DFT results

Formula	Space group	Method	Logarithmic mean energy of the phonons that couple [meV]	London penetration depth without defects in r2SCAN [nm]	Coherence length without defects in r2SCAN [nm]	Product of λ and the phonons' mean square energy in r2SCAN [meV²]
TiC4	R-3m	r2SCAN meta-GGA	40.7	62	846	1048